First-principles data

Compound & Space group & Case & Functional & Metastable ε(-1/-2) − E_v [eV] & Metastable ε(-2/-3) − E_v [eV] \\
\hline
HfO2 & Pca21 & La on Hf's site next to Ta on Hf's site & DFT-r2SCAN & 4.47 & 4.38 \\